Q: What does r2SCAN give for ZrCo4Si2 (P42/mnm)?
A: The Co quadrupolar coupling magnitude is 14.6 MHz, the highest-frequency Co NQR line is 2.81 MHz, the Si-site Vzz is -1.08 ×10²¹ V/m² and the asymmetry parameter η of the Si EFG tensor is 0.08.

Q: What does r2SCAN+rVV10 give for the (100) surface of Pd6ZnSi (I4/mmm) (10.1 Å film) (remark: doubtful: it includes the strain energy of another functional's geometry)?
A: The surface energy γ is 1.7 J/m^2.